Calculated properties

| Crystal | Symmetry | System | Theory | Result |
|---|---|---|---|---|
| Pd15Mg4Te | P4/mmm | - | r2SCAN | absorption cross section per unit volume of a small sphere in water from 400 to 700 nm 16 μm²/μm³; absorption cross section per unit volume of a small sphere in water from 700 to 1350 nm 5.0 μm²/μm³ |
| Zn2BaO3 | Immm | conduction-band electrons | HSE06+SOC | 300 K Seebeck coefficient when doped to 1e+18 carriers per cubic centimeter -348 uV/K; 300 K Seebeck coefficient when doped to 1e+19 carriers per cubic centimeter -164 uV/K; 300 K Seebeck coefficient when doped to 1e+20 carriers per cubic centimeter -47 uV/K |